Calculated properties

r2SCAN run on Sr₂S₂O₇ (Cm, #8) finished: vibrational entropy (50 K) = 24 J/(mol K), vibrational entropy (100 K) = 76 J/(mol K), vibrational entropy (200 K) = 166 J/(mol K), vibrational entropy (298 K) = 236 J/(mol K), vibrational entropy (600 K) = 388 J/(mol K), vibrational entropy (1000 K) = 517 J/(mol K)
r²SCAN+rVV10 run on In₂ZnTe₂Se₂ (C2, #5) finished: vibrational entropy (50 K) = 53.2 J/(mol K), vibrational entropy (100 K) = 125.3 J/(mol K), vibrational entropy (200 K) = 228.2 J/(mol K), vibrational entropy (298 K) = 294.0 J/(mol K), vibrational entropy (600 K) = 413.7 J/(mol K), vibrational entropy (1000 K) = 502.6 J/(mol K)
r2SCAN run on K2NiF4-type MgRb₂F₄ finished: vibrational entropy (50 K) = 18.9 J/(mol K), vibrational entropy (100 K) = 63.0 J/(mol K), vibrational entropy (200 K) = 143.5 J/(mol K), vibrational entropy (298 K) = 202.3 J/(mol K), vibrational entropy (600 K) = 317.1 J/(mol K), vibrational entropy (1000 K) = 404.6 J/(mol K)
r2SCAN run on SnCrAgSe₂S₂ (Imm2, #44) finished: vibrational entropy (50 K) = 28.7 J/(mol K), vibrational entropy (100 K) = 81.2 J/(mol K), vibrational entropy (200 K) = 171.5 J/(mol K), vibrational entropy (298 K) = 233.8 J/(mol K), vibrational entropy (600 K) = 351.4 J/(mol K), vibrational entropy (1000 K) = 439.6 J/(mol K)
r2SCAN run on Al₂Sc₆O (Fm3̄m, #225) finished: vibrational entropy (50 K) = 13.5 J/(mol K), vibrational entropy (100 K) = 65.7 J/(mol K), vibrational entropy (200 K) = 171.9 J/(mol K), vibrational entropy (298 K) = 250.2 J/(mol K), vibrational entropy (600 K) = 399.6 J/(mol K), vibrational entropy (1000 K) = 512.1 J/(mol K)
r²SCAN+U run on LiCrW2O8 (C2/c) finished: vibrational entropy (50 K) = 11 J/(mol K), vibrational entropy (100 K) = 42 J/(mol K), vibrational entropy (200 K) = 125 J/(mol K), vibrational entropy (298 K) = 200 J/(mol K), vibrational entropy (600 K) = 373 J/(mol K), vibrational entropy (1000 K) = 517 J/(mol K)
r2SCAN run on K₄FrF₅ (C2/m, #12) finished: vibrational entropy (50 K) = 47 J/(mol K), vibrational entropy (100 K) = 138 J/(mol K), vibrational entropy (200 K) = 279 J/(mol K), vibrational entropy (298 K) = 371 J/(mol K), vibrational entropy (600 K) = 542 J/(mol K), vibrational entropy (1000 K) = 668 J/(mol K)
r2SCAN run on Ba₂AgP₂O₈ (C2/m, #12) finished: vibrational entropy (50 K) = 30 J/(mol K), vibrational entropy (100 K) = 94 J/(mol K), vibrational entropy (200 K) = 200 J/(mol K), vibrational entropy (298 K) = 285 J/(mol K), vibrational entropy (600 K) = 468 J/(mol K), vibrational entropy (1000 K) = 621 J/(mol K)